First-principles data

Crystal, Space group, System, Functional, Seebeck coefficient S at T = 600 K and doping concentration 1e+18 cm⁻³ [μV/K], Seebeck coefficient S at T = 600 K and doping concentration 1e+19 cm⁻³ [μV/K], Seebeck coefficient S at T = 600 K and doping concentration 1e+20 cm⁻³ [μV/K], Seebeck coefficient S at T = 600 K and doping concentration 1e+21 cm⁻³ [μV/K]
AcOBr, P4/nmm, holes, HSE06 + SOC, 651, 454, 273, 138